Mg2Ni3O8 (magnesium nickel oxide) in C2/m by r2SCAN+U -> r2SCAN+U BTE 4ph share of heat-carrying phonon scattering at T = 300 K 4.2 %